Simulation summary

crystal  space group  method  result
SrNi2TeO6  R3  r2SCAN+U  rms displacement of Sr along c at 298 K 0.092 Å; r.m.s. amplitude of thermal vibration of Sr transverse to the c-axis at T = 298 K 0.081 Å; rms displacement of Ni along c at 298 K 0.076 Å; r.m.s. amplitude of thermal vibration of Ni transverse to the c-axis at T = 298 K 0.071 Å; rms displacement of Te along c at 298 K 0.059 Å; r.m.s. amplitude of thermal vibration of Te transverse to the c-axis at T = 298 K 0.057 Å
lead sulfide (110) on a trigonal silica(01-11) substrate  -  r2SCAN+rVV10 with HSE06 band edges  valence-band offset (film minus the substrate) 3.98 eV
KLu(SeO4)2  R-3, no. 148  r2SCAN shifted to the HSE06 gap  direct absorption onset at α = 1 μm⁻¹ 6.62 eV; computed absorption onset relative to the band gap 0.62 eV; direct absorption onset at α = 10 μm⁻¹ 6.81 eV; direct optical absorption coefficient α at λ = 589 nm 0.00 per μm; ideal solar conversion efficiency of a 0.5 micron thick PV cell without phonon-assisted absorption 0.0 %
lanthanum palladium phosphide LaPd2P2  I4/mmm, no. 139  r2SCAN  rigidity modulus 57.4 GPa; modulus of elasticity in tension 150 GPa; Poisson's ratio 0.31; D_calc 7.79 g/cc; incompressibility K 132 GPa; universal elastic anisotropy (A_U) 0.30